Calculated properties

| formula | symmetry | system | method | remark | result |
|---|---|---|---|---|---|
| LiSrB3S6 | Cc, no. 9 | n-type carriers | r2SCAN + SOC | - | Seebeck coefficient at 900 K (doping 1e+18 per cm³) -767 μV/K; Seebeck coefficient at 900 K (doping 1e+19 per cm³) -569 μV/K; Seebeck coefficient at 900 K (doping 1e+20 per cm³) -370 μV/K; Seebeck coefficient at 900 K (doping 1e+21 per cm³) -170 μV/K |
| orthorhombic PdSe2 | - | p-type conduction | HSE06 + SOC | - | Seebeck coefficient at 900 K (doping 1e+18 per cm³) -20 μV/K; Seebeck coefficient at 900 K (doping 1e+19 per cm³) 285 μV/K; Seebeck coefficient at 900 K (doping 1e+20 per cm³) 232 μV/K; Seebeck coefficient at 900 K (doping 1e+21 per cm³) 68 μV/K |
| Cd2ZnTe3 | Cc, no. 9 | p-type conduction | r2SCAN + SOC | - | Seebeck coefficient at 900 K (doping 1e+18 per cm³) 618 μV/K; Seebeck coefficient at 900 K (doping 1e+19 per cm³) 422 μV/K; Seebeck coefficient at 900 K (doping 1e+20 per cm³) 232 μV/K; Seebeck coefficient at 900 K (doping 1e+21 per cm³) 85 μV/K |
| Ca3MgSe4 | P4/mmm, no. 123 | n-type carriers | HSE06 + SOC | - | Seebeck coefficient at 900 K (doping 1e+18 per cm³) -593 μV/K; Seebeck coefficient at 900 K (doping 1e+19 per cm³) -396 μV/K; Seebeck coefficient at 900 K (doping 1e+20 per cm³) -213 μV/K; Seebeck coefficient at 900 K (doping 1e+21 per cm³) -95 μV/K |
| BaAu2SnS4 | I222, no. 23 | p-type conduction | r2SCAN + SOC | The undoped crystal's own electrons and holes change the coefficient by 10 μV/K or more up to 10¹⁸ per cm³ at 900 K, and the second set's often at heavier doping and lower temperature too. Those values hang on the gap, and on giving electrons and holes the same relaxation time. r2SCAN usually makes a gap too narrow. HSE06 gives these bands a gap of 1.46 eV | Seebeck coefficient at 900 K (doping 1e+18 per cm³) 566 μV/K; Seebeck coefficient at 900 K (doping 1e+19 per cm³) 388 μV/K; Seebeck coefficient at 900 K (doping 1e+20 per cm³) 198 μV/K; Seebeck coefficient at 900 K (doping 1e+21 per cm³) 55 μV/K |
| Ag2GaBS4 | I-4, no. 82 | p-type conduction | r2SCAN + SOC | - | Seebeck coefficient at 900 K (doping 1e+18 per cm³) 788 μV/K; Seebeck coefficient at 900 K (doping 1e+19 per cm³) 590 μV/K; Seebeck coefficient at 900 K (doping 1e+20 per cm³) 392 μV/K; Seebeck coefficient at 900 K (doping 1e+21 per cm³) 201 μV/K |
| rock-salt DyP | - | p-type conduction | r2SCAN + SOC | The undoped crystal's own electrons and holes change the coefficient by 10 μV/K or more up to 10²⁰ per cm³ at 300 K, up to 10²¹ at 600 K and up to 10²¹ at 900 K, and the second set's often at heavier doping and lower temperature too. Those values, of which some even have their sign reversed, hang on the overlap, and on giving electrons and holes the same relaxation time. r2SCAN can close a real gap. In the DFT code and without spin-orbit coupling, HSE06 gives these bands no gap | Seebeck coefficient at 900 K (doping 1e+18 per cm³) -12 μV/K; Seebeck coefficient at 900 K (doping 1e+19 per cm³) -12 μV/K; Seebeck coefficient at 900 K (doping 1e+20 per cm³) -8 μV/K; Seebeck coefficient at 900 K (doping 1e+21 per cm³) 30 μV/K |
| Hf2ZrNi4Bi4 | I-42m | electrons | r2SCAN + SOC | The undoped crystal's own electrons and holes change the coefficient by 10 μV/K or more up to 10¹⁸ per cm³ at 600 K and up to 10¹⁹ at 900 K, and the second set's often at heavier doping and lower temperature too. Those values hang on the gap, and on giving electrons and holes the same relaxation time. HSE06 gives these bands a gap of 0.63 eV | Seebeck coefficient at 900 K (doping 1e+18 per cm³) -152 μV/K; Seebeck coefficient at 900 K (doping 1e+19 per cm³) -325 μV/K; Seebeck coefficient at 900 K (doping 1e+20 per cm³) -322 μV/K; Seebeck coefficient at 900 K (doping 1e+21 per cm³) -151 μV/K |
| Ag2ZnGeS4 | Pmn21, no. 31 | p-type conduction | HSE06 + SOC | - | Seebeck coefficient at 900 K (doping 1e+18 per cm³) 704 μV/K; Seebeck coefficient at 900 K (doping 1e+19 per cm³) 506 μV/K; Seebeck coefficient at 900 K (doping 1e+20 per cm³) 313 μV/K; Seebeck coefficient at 900 K (doping 1e+21 per cm³) 143 μV/K |
| Ba2AlTe4 | P21/m, no. 11 | n-type carriers | r2SCAN + SOC | The undoped crystal's own electrons and holes change the coefficient by 10 μV/K or more up to 10²¹ per cm³ at 300 K, up to 10²¹ at 600 K and up to 10²¹ at 900 K, and the second set's often at heavier doping and lower temperature too. Those values, of which some even have their sign reversed, hang on the overlap, and on giving electrons and holes the same relaxation time. r2SCAN can close a real gap. HSE06 gives these bands no gap | Seebeck coefficient at 900 K (doping 1e+18 per cm³) 0 μV/K; Seebeck coefficient at 900 K (doping 1e+19 per cm³) 0 μV/K; Seebeck coefficient at 900 K (doping 1e+20 per cm³) 0 μV/K; Seebeck coefficient at 900 K (doping 1e+21 per cm³) 6 μV/K |
| Cu2C3S3 | P-1, no. 2 | n-type carriers | r2SCAN + SOC | The undoped crystal's own electrons and holes change the coefficient by 10 μV/K or more up to 10²¹ per cm³ at 300 K, up to 10²¹ at 600 K and up to 10²¹ at 900 K, and the second set's often at heavier doping and lower temperature too. Those values hang on the overlap, and on giving electrons and holes the same relaxation time. r2SCAN can close a real gap. HSE06 gives these bands no gap | Seebeck coefficient at 900 K (doping 1e+18 per cm³) -35 μV/K; Seebeck coefficient at 900 K (doping 1e+19 per cm³) -36 μV/K; Seebeck coefficient at 900 K (doping 1e+20 per cm³) -36 μV/K; Seebeck coefficient at 900 K (doping 1e+21 per cm³) -37 μV/K |
| Pd2Sc2O7 | Fd-3m, no. 227 | n-type carriers | r2SCAN + SOC | - | Seebeck coefficient at 900 K (doping 1e+18 per cm³) -700 μV/K; Seebeck coefficient at 900 K (doping 1e+19 per cm³) -502 μV/K; Seebeck coefficient at 900 K (doping 1e+20 per cm³) -305 μV/K; Seebeck coefficient at 900 K (doping 1e+21 per cm³) -127 μV/K |
| Ca3(BH4)3(BO3) | Cmc21, no. 36 | p-type conduction | r2SCAN + SOC | - | Seebeck coefficient at 900 K (doping 1e+18 per cm³) 745 μV/K; Seebeck coefficient at 900 K (doping 1e+19 per cm³) 547 μV/K; Seebeck coefficient at 900 K (doping 1e+20 per cm³) 348 μV/K; Seebeck coefficient at 900 K (doping 1e+21 per cm³) 150 μV/K |
| CuHgInTe3 | Cm, no. 8 | n-type carriers | HSE06 + SOC | - | Seebeck coefficient at 900 K (doping 1e+18 per cm³) -188 μV/K; Seebeck coefficient at 900 K (doping 1e+19 per cm³) -139 μV/K |
| orthorhombic SmF3 | - | n-type carriers | HSE06 | - | Seebeck coefficient at 900 K (doping 1e+18 per cm³) -801 μV/K; Seebeck coefficient at 900 K (doping 1e+19 per cm³) -603 μV/K; Seebeck coefficient at 900 K (doping 1e+20 per cm³) -405 μV/K; Seebeck coefficient at 900 K (doping 1e+21 per cm³) -211 μV/K |
| Hg5Te4Se | R3m, no. 160 | n-type carriers | r2SCAN + SOC | The undoped crystal's own electrons and holes change the coefficient by 10 μV/K or more up to 10¹⁹ per cm³ at 300 K, up to 10¹⁹ at 600 K and up to 10²⁰ at 900 K, and the second set's often at heavier doping and lower temperature too. Those values hang on the overlap, and on giving electrons and holes the same relaxation time. r2SCAN can close a real gap. HSE06 gives these bands no gap | Seebeck coefficient at 900 K (doping 1e+18 per cm³) -22 μV/K; Seebeck coefficient at 900 K (doping 1e+19 per cm³) -39 μV/K; Seebeck coefficient at 900 K (doping 1e+20 per cm³) -90 μV/K |
| AsOF3 | P1, no. 1 | n-type carriers | r2SCAN + SOC | - | Seebeck coefficient at 900 K (doping 1e+18 per cm³) -607 μV/K; Seebeck coefficient at 900 K (doping 1e+19 per cm³) -410 μV/K; Seebeck coefficient at 900 K (doping 1e+20 per cm³) -220 μV/K; Seebeck coefficient at 900 K (doping 1e+21 per cm³) -79 μV/K |
| KReO4 | I41/a | holes | r2SCAN + SOC | The holes are so heavy that they may hop rather than move in bands, which the calculation assumes | Seebeck coefficient at 900 K (doping 1e+18 per cm³) 908 μV/K; Seebeck coefficient at 900 K (doping 1e+19 per cm³) 710 μV/K; Seebeck coefficient at 900 K (doping 1e+20 per cm³) 511 μV/K; Seebeck coefficient at 900 K (doping 1e+21 per cm³) 313 μV/K |
| β-GaS | P63/mmc | electrons | HSE06 + SOC | - | Seebeck coefficient at 900 K (doping 1e+18 per cm³) -725 μV/K; Seebeck coefficient at 900 K (doping 1e+19 per cm³) -527 μV/K; Seebeck coefficient at 900 K (doping 1e+20 per cm³) -329 μV/K; Seebeck coefficient at 900 K (doping 1e+21 per cm³) -138 μV/K |
| CaGeO3 perovskite | Pnma | holes | r2SCAN + SOC | - | Seebeck coefficient at 900 K (doping 1e+18 per cm³) 836 μV/K; Seebeck coefficient at 900 K (doping 1e+19 per cm³) 638 μV/K; Seebeck coefficient at 900 K (doping 1e+20 per cm³) 440 μV/K; Seebeck coefficient at 900 K (doping 1e+21 per cm³) 247 μV/K |
| Sr3Cu2Sc2O5S2 | I4/mmm | electrons | r2SCAN + SOC | - | Seebeck coefficient at 900 K (doping 1e+18 per cm³) -537 μV/K; Seebeck coefficient at 900 K (doping 1e+19 per cm³) -341 μV/K; Seebeck coefficient at 900 K (doping 1e+20 per cm³) -164 μV/K; Seebeck coefficient at 900 K (doping 1e+21 per cm³) -89 μV/K |
| La2Al4O9 | Pbam | electrons | r2SCAN + SOC | - | Seebeck coefficient at 900 K (doping 1e+18 per cm³) -791 μV/K; Seebeck coefficient at 900 K (doping 1e+19 per cm³) -592 μV/K; Seebeck coefficient at 900 K (doping 1e+20 per cm³) -394 μV/K; Seebeck coefficient at 900 K (doping 1e+21 per cm³) -195 μV/K |
| RhSbS4 | C2/m, no. 12 | p-type conduction | HSE06 + SOC | - | Seebeck coefficient at 900 K (doping 1e+18 per cm³) 720 μV/K; Seebeck coefficient at 900 K (doping 1e+19 per cm³) 522 μV/K; Seebeck coefficient at 900 K (doping 1e+20 per cm³) 326 μV/K; Seebeck coefficient at 900 K (doping 1e+21 per cm³) 152 μV/K |
| CaGa2TeO6 | C2/c, no. 15 | p-type conduction | HSE06 + SOC | - | Seebeck coefficient at 900 K (doping 1e+18 per cm³) 823 μV/K; Seebeck coefficient at 900 K (doping 1e+19 per cm³) 625 μV/K; Seebeck coefficient at 900 K (doping 1e+20 per cm³) 426 μV/K; Seebeck coefficient at 900 K (doping 1e+21 per cm³) 225 μV/K |
| CaZrGe2O7 | C2 | electrons | HSE06 + SOC | - | Seebeck coefficient at 900 K (doping 1e+18 per cm³) -552 μV/K; Seebeck coefficient at 900 K (doping 1e+19 per cm³) -355 μV/K; Seebeck coefficient at 900 K (doping 1e+20 per cm³) -172 μV/K; Seebeck coefficient at 900 K (doping 1e+21 per cm³) -67 μV/K |
| Sr8P5F | I-4 | electrons | r2SCAN + SOC | - | Seebeck coefficient at 900 K (doping 1e+18 per cm³) -553 μV/K; Seebeck coefficient at 900 K (doping 1e+19 per cm³) -357 μV/K; Seebeck coefficient at 900 K (doping 1e+20 per cm³) -178 μV/K; Seebeck coefficient at 900 K (doping 1e+21 per cm³) -51 μV/K |
| AgAlSnS4 | Imma, no. 74 | n-type carriers | HSE06 + SOC | - | Seebeck coefficient at 900 K (doping 1e+18 per cm³) -464 μV/K; Seebeck coefficient at 900 K (doping 1e+19 per cm³) -272 μV/K; Seebeck coefficient at 900 K (doping 1e+20 per cm³) -127 μV/K |
| AgBO2 | C2/c, no. 15 | p-type conduction | HSE06 + SOC | - | Seebeck coefficient at 900 K (doping 1e+18 per cm³) 797 μV/K; Seebeck coefficient at 900 K (doping 1e+19 per cm³) 599 μV/K; Seebeck coefficient at 900 K (doping 1e+20 per cm³) 401 μV/K; Seebeck coefficient at 900 K (doping 1e+21 per cm³) 211 μV/K |
| Bi4Se5S | C2/m | holes | HSE06 + SOC | - | Seebeck coefficient at 900 K (doping 1e+18 per cm³) -105 μV/K; Seebeck coefficient at 900 K (doping 1e+19 per cm³) -98 μV/K; Seebeck coefficient at 900 K (doping 1e+20 per cm³) -9 μV/K; Seebeck coefficient at 900 K (doping 1e+21 per cm³) 138 μV/K |
| Zn2TaN3 | Cmc21, no. 36 | n-type carriers | r2SCAN + SOC | - | Seebeck coefficient at 900 K (doping 1e+18 per cm³) -650 μV/K; Seebeck coefficient at 900 K (doping 1e+19 per cm³) -453 μV/K; Seebeck coefficient at 900 K (doping 1e+20 per cm³) -264 μV/K; Seebeck coefficient at 900 K (doping 1e+21 per cm³) -125 μV/K |
| NaBa2ReO6 | Fm-3m, no. 225 | p-type conduction | HSE06 + SOC | - | Seebeck coefficient at 900 K (doping 1e+18 per cm³) 866 μV/K; Seebeck coefficient at 900 K (doping 1e+19 per cm³) 667 μV/K; Seebeck coefficient at 900 K (doping 1e+20 per cm³) 469 μV/K; Seebeck coefficient at 900 K (doping 1e+21 per cm³) 270 μV/K |
| Ag4P2S7 | C2/c, no. 15 | p-type conduction | HSE06 + SOC | - | Seebeck coefficient at 900 K (doping 1e+18 per cm³) 709 μV/K; Seebeck coefficient at 900 K (doping 1e+19 per cm³) 510 μV/K; Seebeck coefficient at 900 K (doping 1e+20 per cm³) 313 μV/K; Seebeck coefficient at 900 K (doping 1e+21 per cm³) 120 μV/K |